GaIn₂O₆Sc (P6̄m2, No. 187) | DFT (PBEsol) | lowest ω_opt(Γ) (< 0 if imaginary): 76.83 cm-1 | mean high-frequency relative permittivity: 4.672 | mean κ_lat (T = 300 K): 12.59 W/m·K | lattice contribution to the thermal conductivity normal to the c axis at 300 K: 13.59 W/m·K | κph ∥ c at 300 K: 10.59 W/m·K | orientation-averaged phonon thermal conductivity at 300 K for isotopically pure material: 12.62 W/m·K
NiAlP (F-43m) | AM05 | lowest ω_opt(Γ) (< 0 if imaginary): 264.7 cm-1